## Ag₃Ca₄Rh (R3̄m), Fe replacing Rh, site fraction 1/4
SevenNet-0 (machine-learned potential) results
substitution energy: 2.17 eV

## O₆PdRb₂Tl₂ (C2/m), evaluated at temperature T = 300 K
r²SCAN results
frequency below which heat is carried (50%): 43 cm-1
frequency below which heat is carried (90%): 136 cm-1

## O₂SrZn (Pnma), Dy replacing Sr
r2SCAN with HSE06 band edges results
remark: 4f levels left out
transition level above valence band (+1/0): 3.82 eV
transition level below conduction band (+1/0): 0.03 eV

## Y2Sc2O (P4/mmm)
r²SCAN results
plasma energy: 3.4 eV
root mean square Fermi speed: 0.30 ×10⁶ m/s
coupling weighted logarithmic mean phonon energy: 14 meV
coupling weighted root mean square phonon energy: 17 meV
lambda times mean square phonon energy: 170 meV²
phonon energy below which half of lambda lies: 14 meV